Computed values

Task: estimate the r2SCAN result for the Mg3Rh3Ga (110) surface (Cmmm, No. 65).
Answer: work function φ 3.50 eV

Q: What does r2SCAN give for Cr3Si (Pm-3n) (no spin)?
A: The bulk modulus is 269 GPa.

Q: What does r²SCAN+rVV10 give for RhAuSb6 (C2/m, No. 12)?
A: The DOS at EF is 0.50 per eV per atom.

Q: What does r2SCAN give for sodium hexafluoroplumbate (Na2PbF6) (P42/mnm, No. 136)?
A: The calculated lowest direct energy gap with spin–orbit effects is 4.24 eV.

Q: What does WC give for AgCu8 (P-31m, No. 162) (-0.5% uniaxial strain along [1-100]) (remark: doubtful: the k-mesh, or the interpolation on it, may be too coarse)?
A: The density of states N(E) averaged over approximately EF ± 0.2 eV is 0.254 states/eV per atom.

Task: estimate the r²SCAN+rVV10 result for Tl4SiS4 (Cc).
Answer: K/μ 2.84, longitudinal wave velocity 2.25 km s⁻¹, transverse sound velocity 1.10 km s⁻¹, mean sound velocity vm 1.24 km s⁻¹, ΘD 123 K and minimum lattice thermal conductivity 0.28 W/m-K

Q: What does HSE06 give for SiSn (I213, No. 199)?
A: The average volume per atom is 24.1 Å³ per atom.

Task: estimate the r²SCAN+U result for zircon-type cerium vanadate (at 300 K).
Answer: lattice component of thermal conductivity (κl) 7.9 W/m-K, isotopically pure lattice thermal conductivity 7.9 W/m-K, lattice contribution to the thermal conductivity with 100 nm grains 5.4 W/m-K, phononic thermal diffusivity 3.7 mm²/s, isochoric volumetric heat capacity 2.12 MJ/(m³ K) and anharmonic phonon line width in % of frequency (heat-capacity-weighted average) 1.8

Q: What does r2SCAN give for Sc3MgAl (Cmcm, No. 63)?
A: The average volume per atom is 21.8 Å³ per atom.

Task: estimate the r2SCAN result for Sc3TiP4 (Cmmm, No. 65).
Answer: volume-normalized absorption cross section of a small nanosphere in water (400–700 nm) 13 μm²/μm³ and volume-normalized absorption cross section of a small nanosphere in water (700–1350 nm) 7.4 μm²/μm³

Q: What does DD-r²SCANH+SOC give for BeMg3SeTeS2 (Cm) (+1.6% uniaxial strain along [010], other dimensions held)?
A: The calculated Eg is 4.10 eV.

Task: estimate the r2SCAN result for ScPd6Sn2 (P-62m, No. 189).
Answer: density of states N(E) averaged over approximately EF ± 0.4 eV 0.289 states/eV per atom

Q: What does r²SCAN with HSE06 band edges give for nitrogen at the oxygen position in monoclinic wolframite scandium niobate (site 4g at 0.28 0.39 0.06, in the growth that favours it most) (remark: further charges may be stable)?
A: The formation energy for EF in the middle of the band gap is 2.24 eV.

Q: What does r2SCAN give for LuY12Mg45 (R3m, No. 160)?
A: The bulk modulus is 43 GPa.

Task: estimate the r²SCAN with HSE06 band edges result for tin on the barium site in barium hexafluorostannate (BaSnF6) (R-3, No. 148) (remark: further charges may be stable).
Answer: transition level (+2/0) above Ev 2.89 eV and transition level (+2/0) below Ec 4.96 eV

Task: estimate the SevenNet-l3i5 (machine-learned potential) result for Ba4Zr3PbO12 (Im-3m, No. 229) (+1.6% uniaxial strain along [111]).
Answer: lowest ω_opt(Γ) (< 0 if imaginary) 32.00 1/cm

Q: What does r2SCAN give for Nb2CuP (P21/m, No. 11)?
A: The intensity reflection coefficient at 450 nm is 50 %, the intensity reflection coefficient at 550 nm is 51 %, the intensity reflection coefficient at 633 nm is 53 % and the intensity reflection coefficient at 650 nm is 54 %.

Task: estimate the MACE-MPA-0 (machine-learned potential) result for TaMo2Pt (P42/mmc).
Answer: bulk modulus 274 GPa

Q: What does r2SCAN give for Rb2PbP2O7 (C2/c, No. 15)?
A: The shortest P–O bond length is 1.51 Å, the shortest Pb–O bond length is 2.53 Å and the shortest Rb–O bond length is 2.85 Å.

Task: estimate the r2SCAN result for TiFeRuSi (F-43m, No. 216).
Answer: density 7.84 g/cc, E_hull (compound itself excluded from the hull) 39 meV per atom and cohesive energy Ec 5.79 eV per atom

Task: estimate the r²SCAN+rVV10 result for strontium nitride iodide (Sr2NI) (R-3m, No. 166).
Answer: abs(CQ) for N 0.513 MHz, highest NQR transition frequency for N 0.385 MHz, EFG tensor eigenvalue Vzz for I 17.6 ×10²¹ V/m², electric field gradient asymmetry η at the iodine nucleus 0.00, abs(CQ) for I 292 MHz and highest NQR transition frequency for I 87.7 MHz

Task: estimate the r²SCAN+rVV10 result for PtBi4 (I41/a, No. 88).
Answer: intensity reflection coefficient at 450 nm 62 %, intensity reflection coefficient at 550 nm 60 %, intensity reflection coefficient at 633 nm 63 % and intensity reflection coefficient at 650 nm 64 %

Task: estimate the r²SCAN+rVV10 result for the (110) surface of LiMgBeAlTe4 (I-4) (against: water) (remark: from the mean of two faces 0.3 eV apart; about 0.5 eV less on a face of like energy).
Answer: surface semilocal ionization energy 5.79 eV and surface electron affinity at the semilocal level 3.22 eV

Q: What does HSE06 give for a substitutionally disordered alloy of Al3.467Sb0.533C3 (R-3m, No. 166) (remark: The cell didn't keep the structure that is given, since its atoms moved up to 1.2 Å from their sites, so its values are those of a distorted form)?
A: The calculated SOC-corrected band gap is 1.05 eV.

Task: estimate the r²SCAN+rVV10 shifted to the HSE06 gap result for LiHgNpCl6 (P312, No. 149).
Answer: n(E ⊥ c) at 589 nm 2.56 and refractive index along the c axis at 589 nm 2.72

Q: What does r²SCAN+rVV10 give for C15H10F6S2 (P-1, No. 2)?
A: The calculated Eg is 2.93 eV.

Q: What does HSE06 give for alpha-cesium lead chloride (on the r2SCAN+rVV10 structure)?
A: The calculated Eg is 2.68 eV.

Q: What does r2SCAN give for YNbPt6 (P4/mmm, No. 123)?
A: The volume-normalized absorption cross section of a small nanosphere in water (400–700 nm) is 6.8 μm²/μm³ and the volume-normalized absorption cross section of a small nanosphere in water (700–1350 nm) is 2.3 μm²/μm³.

Q: What does r2SCAN give for Mg9Ag11Al4 (Cmmm, No. 65)?
A: The (ρλ)_max (worst transport axis) is 20.1 ×10⁻¹⁶ Ω m².

Q: What does r2SCAN give for Ta2Fe3Co (P63/mmc)?
A: The net magnetization is 1.36 Bohr magnetons per atom.

Task: estimate the r2SCAN result for V2Ru3 (I4/mmm).
Answer: DOS at EF 0.74 per eV per atom

Task: estimate the r2SCAN result for Sr2P2S6 (P21/c, No. 14).
Answer: formation energy from the elements -1.33 eV per atom